First-principles data

In4La (No. 74) | r²SCAN+rVV10 | net magnetic moment 0.00 μB/formula unit
Th4Ba2LiRbCO3F12 (No. 65) | r²SCAN+rVV10 | net magnetic moment 0.00 μB/formula unit
Hf2CrS4 (No. 12) | r²SCAN | net magnetic moment 0.00 μB/formula unit
KHg2ScO4 (C2/m) | r²SCAN | net magnetic moment 0.00 μB/formula unit
TaCu3Te3S (No. 160) | r²SCAN+rVV10 | net magnetic moment 0.00 μB/formula unit
RbSeBr3 (No. 11) | r²SCAN+rVV10 | net magnetic moment 0.00 μB/formula unit
GdCrGe3 (P63/mmc) | GGA-PBEsol (remark: other calculations of this phase find no net moment) | net magnetic moment 8.24 μB/formula unit
Mn2RaSb2 (No. 139) | r²SCAN+rVV10 | net magnetic moment 0.00 μB/formula unit